Simulation summary

Formula, Space group, Functional, Remark, Net moment [μB per formula unit]
Sn2VS4Se2, "C2/m, no. 12", rVV10, another spin order may be lower, 0.99
C14H20MnN2S10, "P-1, no. 2", HSE06+D3(BJ), another spin order may be lower, 5.00
Ag3CsTe2, "C2/m, no. 12", r²SCAN+rVV10, -, 0.00
Ir3Ni2B3, "Imm2, no. 44", r2SCAN, -, 0.00
CdMg2O3, "P-3m1, no. 164", HSE06, -, 0.00
Al2ZnZr, "I4/mmm, no. 139", r2SCAN, -, 0.00
Zr2CeO6, "Immm, no. 71", r²SCAN+rVV10, -, 0.00
Co12Hf2P7, "P-6, no. 174", PBEsol, -, 3.95
W2Te3, C2/m, r²SCAN+rVV10, -, 0.00
CdI2-type vanadium ditelluride, -, r²SCAN+rVV10, other calculations of this phase find no net moment, 1.30
Pb2CoIr, "P4/mmm, no. 123", TASK, another spin order may be lower, 2.13
BiBaO2I, "Cmcm, no. 63", PBE, -, 0.00
Fe2GaO5B, "Pbam, no. 55", r²SCAN+U, the magnetic order is undecided, 4.00
CsFeF4, P4/mmm, r2SCAN, -, 0.00
tetragonal silver indium sulfide, -, r²SCAN+rVV10, -, 0.00
RhUB4, "Cmmm, no. 65", r2SCAN, the magnetic order is undecided, 2.23
Ti6Ba4Si4O25, "C2/m, no. 12", r²SCAN+U, -, 2.00
MnMgO2, "P3m1, no. 156", r2SCAN, not the ground state, 5.0
FeF3·9H2O, R3, r²SCAN+U+rVV10, -, 5.00
AlLuTl3Cl15, "C2221, no. 20", r2SCAN, -, 0.00
strontium cobalt tungstate, "Fm-3m, no. 225", MS2, "doubtful: the run may have ended in a false, metastable or unconverged electronic or spin state; another spin order may be lower", 1.0
Pd6Pr2B, "Fm-3m, no. 225", r²SCAN+rVV10, 4f moments left out, 0.00
ScCsTe2, "P63/mmc, no. 194", PBE, -, 0.00
Ta36PbBa5O96, "C2, no. 5", r2SCAN, -, 0.00
CsCu4S3, P4/mmm, r2SCAN, -, 0.00
Mn2SrLiF8, "I422, no. 97", r2SCAN, -, 0.00
RuLi2Na3O4, "C2, no. 5", SCAN+rVV10, another spin order may be lower, 3.0
BiZrY, "I4/mmm, no. 139", PBE, -, 0.00
NiCdPd10, "C2/m, no. 12", LDA, another spin order may be lower, 2.65
zinc triflate, "R-3, no. 148", r²SCAN+rVV10, -, 0.00
Cu2SeO5, "C2/m, no. 12", revPBE+D3(BJ), -, 0.00
Ti3LaO6, "P212121, no. 19", r²SCAN+U, -, 0.00